r²SCAN+U run on RbCrC2O6 (R-3, #148) finished: energy above the ground-state hull = 0.0 meV per atom, ρ = 3.34 g cm⁻³
r²SCAN with HSE06 band edges run on Mg3CaSiN4 (I41/a, #88), V_Mg, Wyckoff position 16f (0.02, 0.09, 0.06), at the chemical potential limit most favorable to the defect finished: formation energy E_f of the defect with charge +4 for a Fermi level at the top of the valence band = 1.65 eV, formation energy E_f of the defect with charge +1 for a Fermi level at the top of the valence band = 3.44 eV, formation energy E_f of the defect with charge -1 for a Fermi level at the top of the valence band = 4.97 eV
r²SCAN run on BaIrP2O8 (C2/m, #12) finished: stiffness matrix element C44 = 41.7 GPa, stiffness matrix element C55 = 34.6 GPa, stiffness matrix element C66 = 41.2 GPa, stiffness matrix element C15 = -16.3 GPa, stiffness matrix element C25 = -14.1 GPa, stiffness matrix element C35 = -13.3 GPa
rev-vdW-DF2 run on Zr3Te2 (I4/mmm) finished: stiffness matrix element C33 = 50.08 GPa, stiffness matrix element C44 = 29.37 GPa, Poisson's ratio (Voigt–Reuss–Hill average) = 0.205
r²SCAN run on Bi2AuHf6 (P-62m, #189) finished: closest Hf–Au contact distance = 2.71 Å, closest Hf–Bi contact distance = 2.99 Å
r²SCAN run on Ga4Pd2NiCa (R-3m, #166) finished: stiffness matrix element C11 = 175 GPa, stiffness matrix element C12 = 91.6 GPa, stiffness matrix element C13 = 46.9 GPa, stiffness matrix element C33 = 110 GPa, stiffness matrix element C44 = 32.6 GPa, stiffness matrix element C14 = -22.9 GPa
r²SCAN+rVV10 run on alphaII-vanadyl phosphate, for T = 300 K finished: third-order force as a percentage of the second-order force for classical thermal displacements = 13, % of heat-carrying phonon scattering from 4ph processes = 14, percentage of lattice thermal conductivity from wave-like tunnelling = 3
r²SCAN run on Sn4PtIrBa2 (Amm2, #38) finished: interband imaginary permittivity ε″ at 0.5 eV = 37, interband imaginary permittivity ε″ at 0.75 eV = 29, interband imaginary permittivity ε″ at 1 eV = 18, interband imaginary permittivity ε″ at 1.25 eV = 13, interband imaginary permittivity ε″ at 1.5 eV = 11, interband imaginary permittivity ε″ at 2 eV = 12
r²SCAN+rVV10 run on calcium phosphide (Ca3P2) (Ia-3, #206), for T = 300 K finished: median mean free path Λ of thermal energy carriers = 54 nm, median speed of heat-carrying phonons = 2.7 km/s, median phonon scattering time for heat-carrying modes = 19 ps
r²SCAN run on La2ScRhO6 (P21/c) finished: ΔE_f = -3.12 eV/atom
r²SCAN run on GaSrRbF6 (P312, #149) finished: computed electronic band gap = 6.75 eV
GGA-PBEsol run on Zn3HgSSe3 (Pm) finished: extinction coefficient at 193 nm = 2.095